We ran PBEsol on Na2LiAu3C6 [#155] (remark: doubtful: two programs disagree under PBEsol) and found that its reflectance at 589 nm is 21.42 % and its extinction coefficient at 589 nm is 0.059.
We ran r2SCAN+rVV10 on the 189Os Mössbauer spectrum of OsI2F2 [#65] and found that its Os isomer shift relative to a ¹⁸⁹Ir source is 0.58 mm/s.
We ran HSE06 on HfZr2CN2 [#107] and found that its DOS near E_F (about ±0.2 eV) is 0.202 states/eV per atom.
We ran HSE06 + spin-orbit coupling on electrons in Cu2ZnSiTe2Se2 [#5] and found that its S (300 K, doping 1e+18 cm⁻³) is -300 uV/K, its S (300 K, doping 1e+19 cm⁻³) is -163 uV/K and its S (300 K, doping 1e+20 cm⁻³) is -68 uV/K.
When TiCo4Al3 [P4/mmm] is calculated with r2SCAN, the volume per atom is 11.7 Å3/atom.
When BNH [#8] is calculated with r2SCAN+D4, the enthalpy of formation is -0.84 eV per atom.
We ran r2SCAN+rVV10 on Ba2GeS5 [#8] and found that its hole effective mass along the b axis is 0.64 m0, its hole effective mass at 10° from the a axis is 1.1 m0 and its m_h at 10° to the (001) plane normal is 8.0 m0.
We ran r2SCAN on Sr4MnN4 [Pnma] and found that its E_hull is 46 meV/atom, its atomisation energy per atom is 4.10 eV per atom and its volumetric mass density is 4.38 g/cc.
When the 193Ir Mössbauer spectrum of RbAg2IrCl8 [P-1] is calculated with r2SCAN+rVV10, the iridium isomer shift referenced to metallic iridium is -1.21 mm/s.
When Y4Au3Zn [#123] is calculated with PET-OMat-S (machine-learned potential), the enthalpy of formation is -0.76 eV per atom.
When BaAu2P4 [Fddd] is calculated with HSE06, the lowest ω_opt(Γ) (< 0 if imaginary) is 19.96 1/cm.
We ran r2SCAN + spin-orbit coupling on SrGaAlTe4 [#125] (remark: The undoped crystal's own electrons and holes change the coefficient by 10 μV/K or more up to 10¹⁸ per cm³ at 900 K, and the second set's often at heavier doping and lower temperature too. Those values hang on the gap, and on giving electrons and holes the same relaxation time. r2SCAN usually makes a gap too narrow. HSE06 gives these bands a gap of 1.33 eV) and found that its intrinsic a-axis conductivity per unit relaxation time (σ_a/τ) at T = 600 K is 0.00018 ×10¹⁸ per Ω m s, its intrinsic a-axis conductivity per unit relaxation time (σ_a/τ) at T = 900 K is 0.0097 ×10¹⁸ per Ω m s, its σ_cc/τ at zero doping and T = 600 K is 0.00025 ×10¹⁸ per Ω m s and its σ_cc/τ at zero doping and T = 900 K is 0.013 ×10¹⁸ per Ω m s.